Computed values

formula, space group, functional, remark, mean electron effective mass [electron masses]
Cd(OH)Cl (cadmium hydroxychloride), "P63mc, No. 186", r2SCAN+rVV10, -, 0.33
LiVMoF6, P-31c, r2SCAN+U, -, 4.80
Ag2CuF4, "Cmmm, No. 65", r2SCAN, -, 5.60
Bi4GeSe7, "P-3m1, No. 164", r2SCAN+rVV10, -, 0.20
Cs2AgAlSb2, "Ibam, No. 72", r2SCAN+rVV10, -, 0.25
Sr4NiTaO8, Cmmm, r2SCAN+U, -, 1.20
LiCu2F4, "P21/m, No. 11", r2SCAN, -, 9.10
RbInAsH, "P63mc, No. 186", r2SCAN, -, 0.09
NaYSSe, "R3m, No. 160", HISS, -, 0.50
CsNaCd2P2, "P4mm, No. 99", PBEsol, doubtful: the gap is so narrow that the bands may be inverted, 0.07
KIrO2, P63/mmc, WC, -, 1.19
MgSnO3 (magnesium metastannate), "P4mm, No. 99", rev-vdW-DF2, -, 0.21
ZnMn2O8, "P-3, No. 147", r2SCAN+rVV10, -, 2.00
Ce3PuO8, "Cmmm, No. 65", r2SCAN, -, 7.20
Ag2Al2GeS6, "C2/m, No. 12", r2SCAN, -, 0.75
NaCuUTe3, Cmcm, r2SCAN+rVV10, -, 2.30
HfSn3O8, "P2, No. 3", HSE06, -, 0.30
Rb2Hg2TeSe, C2/m, r2SCAN, -, 0.36
GeSb4S7, "P-3m1, No. 164", r2SCAN+rVV10, -, 0.29
Rb4TlZn3F12, "Im-3m, No. 229", r2SCAN, -, 7.70
Ba2MgSbAs, "Cmc21, No. 36", r2SCAN+rVV10, -, 0.40
Cs2YScSe4, "P-3m1, No. 164", LDA, -, 0.60
ScGaAl8N10, "C2/m, No. 12", r2SCAN, doubtful, 0.75
Li3Tl2RhO6, "C2/m, No. 12", r2SCAN, -, 0.85